Simulation summary

Q: What does a learned potential, harmonic, at constant volume, on a structure that the potential relaxed and DFT didn't give for KNaIn2Se4 (I422) (element: Na)?
A: The harmonic heat capacity at 298 K by a learned potential is 192.0 J/(mol K).